Computed values

When La5ZnTe4 in I4/m is calculated with r²SCAN+rVV10, the electrons per atom (filled shells, Te 5s) is 1.6, the band centre from the Fermi level (filled shells, Te 5s) is -12.02 eV, the electrons per atom (filled shells, Te 5p) is 4.4 and the band centre from the Fermi level (filled shells, Te 5p) is -3.76 eV.